Simulation summary

Compound  Space group  System  Method  Remark  Result  experiment
Rb2CuCl7  I4/mmm  -  r2SCAN+rVV10  -  energy above the convex hull 21 meV/atom; cohesive energy per atom 2.74 eV atom⁻¹; theoretical density 2.96 g/cc  -
KCuHfS3  Cmcm  -  r2SCAN  -  K rms displacement from equilibrium along a, ⟨u_a²⟩^(1/2), at 298 K 0.123 Å; rms displacement of K along the b axis at 298 K 0.126 Å; u_rms,∥c(K, 298 K) 0.175 Å; Cu rms displacement from equilibrium along a, ⟨u_a²⟩^(1/2), at 298 K 0.118 Å; rms displacement of Cu along the b axis at 298 K 0.119 Å; u_rms,∥c(Cu, 298 K) 0.098 Å  -
C11H19NO  P-1  -  r2SCAN+rVV10  -  magnitude of the N quadrupole coupling constant 3.18 MHz; highest pure quadrupole resonance frequency of nitrogen 2.69 MHz  -
ZrS3  P21/m  Co at the Zr position, substituted fraction x = 1/8  optPBE-vdW  -  cell spin magnetic moment 0.999 Bohr magnetons; maximum local spin moment 0.518 Bohr magnetons  -
EuAgBi  P63/mmc  -  r2SCAN+rVV10  -  orbital-resolved DOS at EF for Eu 5d (eV⁻¹ per Eu atom) 0.13; orbital-resolved DOS at EF for Eu 4f (eV⁻¹ per Eu atom) 0.24; orbital-resolved DOS at EF for Ag 4d (eV⁻¹ per Ag atom) 0.011; orbital-resolved DOS at EF for Bi 6s (eV⁻¹ per Bi atom) 0.004; orbital-resolved DOS at EF for Bi 6p (eV⁻¹ per Bi atom) 0.067  -
RbCeZnTe3  Cmcm  -  r2SCAN+rVV10 shifted to the HSE06 gap  -  computed blueshift of the absorption onset from the bandgap 0.69 eV; direct optical absorption onset E_onset at 10 μm⁻¹ 3.47 eV; absorption coefficient at 589 nm from direct transitions 0.00 per μm; ideal PCE at 0.5 μm absorber thickness (direct transitions only) 5.1 %  -
SnMo2Se2Te4  P3m1  -  PET-OMat-S (machine-learned potential)  doubtful: it includes the strain energy of another functional's geometry  E_form -0.2 eV atom⁻¹  -
Ca2LuWO6  C2/m  -  r2SCAN+U  -  energy above the convex hull 61 meV/atom; theoretical density 6.89 g/cc  -
Li2CdW2O8  P-1  -  r2SCAN  -  shortest W–O bond length 1.76 Å; shortest Li–O bond length 1.99 Å; shortest Cd–O bond length 2.24 Å  -
interface of β-Ga2O3 with β-Al0.75In0.25GaO3 (substrate: β-Al1.25In0.5Ga0.25O3(−201))  -  -  a dielectric-dependent hybrid+SOC  -  Ec(β-Al0.75In0.25GaO3) - Ec(β-Ga2O3) 0.561 eV; computed Eg(β-Ga2O3) 4.957 eV; computed Eg(β-Al0.75In0.25GaO3) 5.436 eV  -
amorphous Be0.6La0.4O1.03N0.11 on a GaN substrate  -  -  r2SCAN with hybrid band edges  a learned potential made the glass; this method failed a lab check: barrier for electrons  conduction-edge offset (Be0.6La0.4O1.03N0.11 relative to GaN) 1.811 eV  -
Sr2Pd3Bi4  Fmmm  -  r2SCAN+rVV10  -  g(EF) 0.46 per eV per atom  -
ordered Sn0.5Si0.5Pb3  P3m1  -  PET-OMat-S (machine-learned potential)  -  E_form 0.3 eV atom⁻¹  -
HfTa2C3  P-3m1  dilute Cu solute  r2SCAN  -  solution energy of Cu relative to its pure element 2.61 eV; ΔH_sol(Cu) at saturation 2.61 eV; volume change per Cu solute atom 8.8 Å³; ΔH_sol(saturation) − ΔH_sol(elemental reference) 0.00 eV  -
Ni2Cu4Al  R3m  -  PET-OMat-S (machine-learned potential)  -  VRH shear modulus G 56.17 GPa; Hill Young's modulus EH 149.5 GPa; C11 232.5 GPa; C12 104.4 GPa; C13 94.28 GPa; C33 272.8 GPa  -
Zr2GaC(10-14) slab  R-3m  top layer Zr, then GaC  r2SCAN  -  specific surface energy 1.6 J m-2  -
C8H8CuN6O4  P21/c  -  r2SCAN+rVV10  -  EFG tensor eigenvalue Vzz for Cu 4.52 ×10²¹ V/m²; electric field gradient asymmetry η at the copper nucleus 0.49; magnitude of the Cu quadrupole coupling constant 24.0 MHz; highest pure quadrupole resonance frequency of copper 12.5 MHz  -
Bi2Te2Se  R-3m  -  HSE06  -  computed band gap of the monolayer 1.35 eV  -
HfZn3  Pm-3m  -  r2SCAN  -  computed energy band gap 0.0 eV  -
Mn3Al2Si3O12  Ia-3d  -  vdW-DF2  -  bulk modulus K 151 GPa  bulk modulus 174.2 GPa (spessartine)
double perovskite NaPr2IrO6(001) slab  -  top layer PrO, then PrO, from the bulk band edges  HSE06  4f levels left out  CBM depth below vacuum 2.5 eV  -
ordered Cd0.4Hg0.4Zn0.2Te  Imm2  -  Stillinger-Weber (force field)  without LO-TO splitting  maximum zone-center phonon frequency (no LO-TO splitting) 256 cm^-1  -
Ge2SeTe  Cm  +3% biaxial strain in the (001) plane, other dimensions held  HSE06  -  computed energy band gap 0.8 eV  -
U2(C2O4)F6·2H2O  C2/c  absolute temperature 300 K  r2SCAN+U  -  cutoff frequency for 50% of the phonon heat transport 39 cm^-1; cutoff frequency for 90% of the phonon heat transport 104 cm^-1  -